orthorhombic AgGaSeS (space group I2_12_12_1, no. 24) was studied in r2SCAN meta-GGA, where its formation energy relative to the convex hull equals 4 meV atom⁻¹, its cohesive energy E_c equals 3.38 eV per atom and its mass density equals 5.19 g/cm3.

Within r2SCAN meta-GGA, GdHPo (space group P-6m2) is found to have a m*_DOS (electrons) of 5.4 m₀, a conduction band effective density of states N_c at room temperature of 3.1e+20 per cm³, an energy separation to the next conduction band of the same spin of 0.12 eV, an effective mass of holes of 0.55 m₀, a valence band DOS mass of 1.0 m₀ and an effective density of states for holes at room temperature of 2.5e+19 per cm³.

Within DFT (PBEsol), Hf4TaW3Si4 (space group I-42m) is found to have a computed bandgap energy of 0.00 eV.

Cs2RbNiBr6 (space group P-3m1) was studied in r2SCAN+U+rVV10, where its ΔH_f equals -1.34 eV per atom.

tetragonal ReOF3 (space group P4_2/mnm, no. 136) was studied in r2SCAN+rVV10, where its rhenium 5d density of states at the Fermi energy per eV per rhenium atom equals 0.86, its oxygen 2p density of states at the Fermi energy per eV per oxygen atom equals 0.12 and its fluorine 2p density of states at the Fermi energy per eV per fluorine atom equals 0.082.

Substitutional copper on the aluminum site (site 3 of 3) in orthorhombic TiAl2 (space group Cmmm, no. 65) (1 in 24) was studied in DFT-LDA, where its density of states N(E) averaged over approximately E_F ± 0.4 eV equals 0.526 states/eV per atom.

Within r2SCAN meta-GGA, tetragonal VFe6Si (space group P4/mmm, no. 123) is found to have a magnetic moment of 1.50 μB/atom.

hexagonal Rh2B3 (space group P6_3/mmc, no. 194) was studied in HSE06 hybrid DFT, where its bulk elastic modulus equals 281 GPa.

Within r2SCAN meta-GGA, Ga2O3 (space group Cmc21) is found to have a mass density of 4.35 g/cm3, a formation energy with respect to competing phases of 98 meV atom⁻¹ and a cohesive energy E_c of 4.83 eV per atom. Experimentally, Ga2O3 (C2/m) has a cohesive energy of 4.94 eV per atom (heats of formation). Experimentally, Ga2O3 (α (corundum type), R-3c) has a density of 6.4762 g/cm³ (297 K, X-ray density).

orthorhombic IrAu2Zn8 (space group Immm, no. 71) was studied in r2SCAN meta-GGA, where its Ir 5d orbital occupancy per atom equals 8.6, its normalized first moment of the occupied Ir 5d projected density of states about E_F equals -2.74 eV, its Au 5d orbital occupancy per atom equals 9.8, its normalized first moment of the occupied Au 5d projected density of states about E_F equals -5.34 eV, its Zn 3d orbital occupancy per atom equals 10 and its normalized first moment of the occupied Zn 3d projected density of states about E_F equals -7.69 eV.

Within r2SCAN+rVV10, triclinic C6H13N3O11P2Zn2 (space group P-1, no. 2) is found to have a conduction-band mass along the layers of 46 m₀, a m*_DOS (electrons) of 16 m₀, a conduction band effective density of states N_c at room temperature of 1.6e+21 per cm³, an energy separation between the two lowest conduction bands of 0.00 eV, an effective mass of holes of 16 m₀ and an in-plane hole mass of 23 m₀.

Within r2SCAN meta-GGA, cubic TbCu4In (space group F-43m, no. 216) is found to have a V_zz(Tb) of 0.00 ×10²¹ V/m², a V_zz(Cu) of -5.49 ×10²¹ V/m², an EFG asymmetry (Cu) of 0.00, a magnitude of C_Q(Cu) of 29.2 MHz, a maximum copper nuclear quadrupole resonance (NQR) frequency of 14.6 MHz and a V_zz(In) of 0.00 ×10²¹ V/m².

orthorhombic SnICl (space group Pnma, no. 62) was studied in r2SCAN+rVV10, where its occupied Cl 3p band center relative to the valence band maximum equals -2.90 eV.

Within r2SCAN meta-GGA, monoclinic Ba8NiAu2 (space group C2/m, no. 12) is found to have a nickel site moment of -0.09 μB.

NaGaTe3 (space group Pnma) was studied in r2SCAN+rVV10, where its mass density equals 4.88 g/cm3, its formation energy with respect to competing phases equals 14 meV atom⁻¹ and its cohesive energy E_c equals 2.90 eV per atom.

B2 LaMg (space group Pm-3m, no. 221) was studied in r2SCAN meta-GGA, where its ε″ (interband, 0.5 eV) equals 29, its ε″ (interband, 0.75 eV) equals 28, its ε″ (interband, 1 eV) equals 34, its ε″ (interband, 1.25 eV) equals 36, its ε″ (interband, 1.5 eV) equals 29 and its ε″ (interband, 2 eV) equals 16.

Within r2SCAN's bands fitted to HSE06's (with spin-orbit coupling), orthorhombic potassium tetrabromoindate (space group Pnna, no. 52) is found to have an E_g used (HSE06+SOC) of 3.99 eV.

orthorhombic HfSi(001) on top of tetragonal Bi2O2Te(112) was studied in r2SCAN+rVV10 (remark: this method failed a lab check: work of separation), where its work of separation equals 1.84 J m⁻².

a rhombohedral ZnPdF6(10-11) slab (space group R-3, no. 148) (a half-occupied layer of Zn termination above F) was studied in r2SCAN meta-GGA, where its outward displacement of the outermost Zn atoms relative to the slab centre equals -1.49 angstrom.

Within r2SCAN+U, rhombohedral Mn2ScInO6 (space group R3, no. 146) is found to have a m*_DOS (electrons) of 4.0 m₀, a conduction band effective density of states N_c at room temperature of 2e+20 per cm³, an energy separation to the next conduction band of the same spin of 0.48 eV, an opposite-spin CB edge relative to the overall CB minimum of 1.39 eV, an effective mass of holes of 1.2 m₀ and a valence band DOS mass of 2.1 m₀.

chalcopyrite Ga2AsP (space group I-42d, no. 122) was studied in r2SCAN meta-GGA, where its bulk elastic modulus equals 80 GPa.

N on Se's site in CuZn2InSe4 (space group I-42m) was studied in r2SCAN with HSE06 band edges, where its (0/-1) charge transition level above the VBM equals 0.06 eV and its (0/-1) charge transition level below the CBM equals 1.37 eV.

Within HSE06 hybrid DFT, α-anhydrous beryllium sulfate is found to have a computed bandgap energy of 9.25 eV.

CsKCd2BiSb (space group P3m1) was studied in r2SCAN+rVV10, where its intensity reflection coefficient at 450 nm equals 43 %, its intensity reflection coefficient at 550 nm equals 38 %, its intensity reflection coefficient at 633 nm equals 36 % and its intensity reflection coefficient at 650 nm equals 35 %.